First-principles data

Task: estimate the DFT (LDA) result for hexagonal close-packed Mg.
Answer: unit cell volume 43.12 Å³ and number of atoms in the cell 2

Task: estimate the DFT-PBEsol result for cubic BaSi2.
Answer: unit cell volume 295.6 Å³, number of atoms in the cell 12 and volume per atom 24.64 Å³

Task: estimate the rVV10 result for Eu4PdCuZn2 (P-6m2).
Answer: unit cell volume 229.3 Å³ and number of formula units Z 1

Q: What does rigid-ion Morse (force field) give for ilmenite-type ZnSiO3 (R-3, rhombohedral)?
A: The unit cell volume (hexagonal axes) is 272.1 Å³, the number of formula units Z is 6 and the volume per atom is 9.069 Å³.

Task: estimate the DFT (r2SCAN) result for In2AgPSe2 (I-4m2, tetragonal).
Answer: unit cell volume 327.2 Å³ and number of atoms in the cell 12

Task: estimate the r2SCANh result for half-Heusler PtYSb.
Answer: unit cell volume 283.4 Å³, number of formula units Z 4 and volume per atom 23.62 Å³

Task: estimate the PET-OMat-S (machine-learned potential) result for VNbTaSi6 (P2, monoclinic).
Answer: unit cell volume (Z = 1) 127.4 Å³ and volume per atom 14.15 Å³

Task: estimate the r2SCAN+rVV10 result for MnV5Te6 (P-31m).
Answer: unit cell volume 275.3 Å³ and number of formula units Z 1